DFT results

Crystal  Symmetry  Theory  Remark  Harmonic mean of the directional hole effective masses [m₀]
K4LiCuAsBi  Cm  AK13  doubtful  4.798
Cd2Zr3O8  C2/m  GGA-PBEsol  doubtful  1.702